DFT results

We ran r2SCAN on Co5Al3 (space group Cmmm) and found that its electronic density of states at the Fermi level N(E_F) is 0.21 per eV per atom.